## Mo2C (P-31m)
DFT (r2SCAN) results
sum of the 0 K compliance matrix elements S11 and S12: 2.26 1/TPa
compliance coefficient S13 (0 K): -1.13 1/TPa
compliance coefficient S33 (0 K): 3.28 1/TPa

## C40 CrSi2 (P6222)
DFT (r2SCAN) results
sum of the 0 K compliance matrix elements S11 and S12: 2.20 1/TPa
compliance coefficient S13 (0 K): -0.54 1/TPa
compliance coefficient S33 (0 K): 2.53 1/TPa

## rhombohedral MgB9N (R-3m)
DFT (r2SCAN) results
sum of the 0 K compliance matrix elements S11 and S12: 1.95 1/TPa
compliance coefficient S13 (0 K): -0.50 1/TPa
compliance coefficient S33 (0 K): 2.91 1/TPa

## orthorhombic BaBiO(BO3) (Pnma)
DFT (r2SCAN) results
compliance coefficient S11 (0 K): 19.3 1/TPa
compliance coefficient S22 (0 K): 5.68 1/TPa
compliance coefficient S33 (0 K): 16.7 1/TPa
compliance coefficient S12 (0 K): -0.81 1/TPa
compliance coefficient S13 (0 K): -8.16 1/TPa
compliance coefficient S23 (0 K): -1.63 1/TPa